Simulation summary

| crystal | space group | experiment | theory | remark | result |
|---|---|---|---|---|---|
| Cd$_{3}$Ge$_{5}$Cl$_{16}$ | Cm | - | r2SCAN+rVV10 | - | energy above hull (E$_{hull}$) 54 meV per atom; cohesive energy E$_{c}$ 2.97 eV/atom; crystal density 3.20 g/cm³ |
| Fr$_{2}$HgCl$_{4}$ | I4/mmm | - | r2SCAN+rVV10 | - | energy above hull (E$_{hull}$) 0.0 meV per atom; crystal density 5.34 g/cm³; E$_{form}$ (SOC) -1.704 eV/atom |
| RbCr2PaO8 | C2/m | - | r2SCAN | - | energy above hull (E$_{hull}$) 113 meV per atom; cohesive energy E$_{c}$ 5.56 eV/atom; crystal density 4.06 g/cm³; E$_{form}$ (SOC) -2.504 eV/atom |
| LaSb3S6 | P21/m | - | r2SCAN+rVV10 | - | energy above hull (E$_{hull}$) 4 meV per atom; cohesive energy E$_{c}$ 3.98 eV/atom; crystal density 4.52 g/cm³; E$_{form}$ (SOC) -0.863 eV/atom |
| Al(SeO$_{4}$)F | C2/c | - | r2SCAN | - | energy above hull (E$_{hull}$) 0.0 meV per atom; cohesive energy E$_{c}$ 4.52 eV/atom; crystal density 3.74 g/cm³ |
| Sc$_{3}$RhS$_{6}$ | R$\bar{3}$ | - | r2SCAN | - | energy above hull (E$_{hull}$) 94 meV per atom; cohesive energy E$_{c}$ 5.24 eV/atom; crystal density 3.61 g/cm³ |
| C$_{8}$H$_{8}$CuN$_{4}$NaO$_{2}$Se$_{4}$ | P2$_{1}$/c | - | r2SCAN+rVV10 | - | energy above hull (E$_{hull}$) 222 meV per atom; cohesive energy E$_{c}$ 4.53 eV/atom; crystal density 2.76 g/cm³ |
| Li$_{2}$PbIrO$_{6}$ | R3 | - | r2SCAN | - | energy above hull (E$_{hull}$) 63 meV per atom; cohesive energy E$_{c}$ 4.25 eV/atom; crystal density 7.83 g/cm³; E$_{form}$ (SOC) -1.216 eV/atom |
| CaBe(PO$_{4}$)F | P2$_{1}$/c | density = 2.94 g/cm³ (herderite, X-ray) | r2SCAN | - | energy above hull (E$_{hull}$) 0.0 meV per atom; cohesive energy E$_{c}$ 5.85 eV/atom; crystal density 3.06 g/cm³ |
| Na₂BaInF₈ | P2/m, No. 10 | - | r2SCAN | - | energy above hull (E$_{hull}$) 86 meV per atom; cohesive energy E$_{c}$ 4.06 eV/atom; crystal density 3.88 g/cm³ |
| rhombohedral tricalcium silicate | - | density = 3.224 g/cm³ (hexagonal) | r2SCAN | - | energy above hull (E$_{hull}$) 52 meV per atom; cohesive energy E$_{c}$ 6.04 eV/atom; crystal density 3.09 g/cm³ |
| Ac$_{2}$AsO$_{2}$ | P$\bar{1}$ | - | r2SCAN | - | energy above hull (E$_{hull}$) 38 meV per atom; cohesive energy E$_{c}$ 5.99 eV/atom; crystal density 8.18 g/cm³; E$_{form}$ (SOC) -2.872 eV/atom |
| Na3YPu2S6 | C2/m | - | r2SCAN | - | energy above hull (E$_{hull}$) 0.0 meV per atom; cohesive energy E$_{c}$ 4.64 eV/atom; crystal density 4.94 g/cm³; E$_{form}$ (SOC) -1.994 eV/atom |
| Cu$_{4}$Mg$_{2}$V$_{6}$O$_{21}$ | P1 | - | r2SCAN+U | - | energy above hull (E$_{hull}$) 5 meV per atom; crystal density 3.56 g/cm³ |
| La2AuAs2O | C2/m | - | r2SCAN | - | energy above hull (E$_{hull}$) 0.0 meV per atom; cohesive energy E$_{c}$ 5.23 eV/atom; crystal density 7.90 g/cm³; E$_{form}$ (SOC) -1.923 eV/atom |
| C$_{13}$H$_{19}$NO | Cc | - | r2SCAN+rVV10 | - | energy above hull (E$_{hull}$) 133 meV per atom; cohesive energy E$_{c}$ 4.62 eV/atom; crystal density 1.24 g/cm³ |
| KTaWO$_{6}$ | Ima2 | - | r2SCAN | - | energy above hull (E$_{hull}$) 0.0 meV per atom; cohesive energy E$_{c}$ 6.45 eV/atom; crystal density 5.88 g/cm³; E$_{form}$ (SOC) -2.680 eV/atom |
| Mg$_{4}$TiN$_{4}$ | P$\bar{1}$ | - | r2SCAN | - | energy above hull (E$_{hull}$) 34 meV per atom; cohesive energy E$_{c}$ 4.58 eV/atom; crystal density 3.13 g/cm³ |
| arsenic(III) oxide | P2$_{1}$ | As2O3 (cubic (arsenolite), Fd-3m): density = 3890 kg/m³; As2O3 (phase not stated): cohesive energy = 4.16 eV per atom (heats of formation) | r2SCAN+rVV10 | - | energy above hull (E$_{hull}$) 11 meV per atom; cohesive energy E$_{c}$ 4.22 eV/atom; crystal density 4.12 g/cm³ |
| YBCO6.5 | Fmmm | - | r2SCAN+U | - | energy above hull (E$_{hull}$) 12 meV per atom; crystal density 6.18 g/cm³ |
| TlBe$_{2}$NpCl$_{8}$ | R$\bar{3}$ | - | r2SCAN+rVV10 | - | energy above hull (E$_{hull}$) 62 meV per atom; cohesive energy E$_{c}$ 3.98 eV/atom; crystal density 4.21 g/cm³; E$_{form}$ (SOC) -1.818 eV/atom |
| CsTaOCl$_{4}$ | C2 | - | r2SCAN+rVV10 | - | energy above hull (E$_{hull}$) 25 meV per atom; cohesive energy E$_{c}$ 4.66 eV/atom; crystal density 4.38 g/cm³; E$_{form}$ (SOC) -2.201 eV/atom |
| LaGd$_{3}$O$_{4}$Cl$_{4}$ | Amm2 | - | r2SCAN | - | energy above hull (E$_{hull}$) 8 meV per atom; cohesive energy E$_{c}$ 6.12 eV/atom; crystal density 6.26 g/cm³ |
| BaSrMgCl$_{6}$ | P$\bar{3}$1c | - | r2SCAN+rVV10 | - | energy above hull (E$_{hull}$) 82 meV per atom; cohesive energy E$_{c}$ 4.19 eV/atom; crystal density 2.82 g/cm³ |
| C$_{6}$H$_{4}$CuN$_{5}$ | P$\bar{1}$ | - | r2SCAN+rVV10 | - | energy above hull (E$_{hull}$) 272 meV per atom; cohesive energy E$_{c}$ 5.11 eV/atom; crystal density 2.19 g/cm³ |
| KCu4(PO4)3 | P-1 | - | r2SCAN+U | - | energy above hull (E$_{hull}$) 0.0 meV per atom; crystal density 4.05 g/cm³ |
| Tl$_{3}$Dy$_{3}$PaS$_{8}$ | R$\bar{3}$m | - | r2SCAN+rVV10 | 4f levels left out | energy above hull (E$_{hull}$) 31 meV per atom; crystal density 6.38 g/cm³; net magnetisation without the 4f contribution 1 μB per formula unit |
| strontium magnesium tungstate | I4/m | - | r2SCAN | - | energy above hull (E$_{hull}$) 0.0 meV per atom; cohesive energy E$_{c}$ 6.05 eV/atom; crystal density 6.44 g/cm³; E$_{form}$ (SOC) -3.013 eV/atom |
| CrSbSe | P2$_{1}$/c | - | r2SCAN | - | energy above hull (E$_{hull}$) 94 meV per atom; cohesive energy E$_{c}$ 3.27 eV/atom; crystal density 6.21 g/cm³; E$_{form}$ (SOC) -0.412 eV/atom |
| SrY2H8 | Immm | - | r2SCAN | - | energy above hull (E$_{hull}$) 35 meV per atom; cohesive energy E$_{c}$ 3.28 eV/atom; crystal density 4.01 g/cm³ |
| K2Mn3Br2Cl6 | R-3m | - | r2SCAN+U+rVV10 | - | energy above hull (E$_{hull}$) 22 meV per atom; crystal density 2.88 g/cm³ |
| Fr$_{3}$LuF$_{6}$ | I4/m | - | r2SCAN | - | energy above hull (E$_{hull}$) 0.0 meV per atom; crystal density 6.53 g/cm³; E$_{form}$ (SOC) -3.492 eV/atom |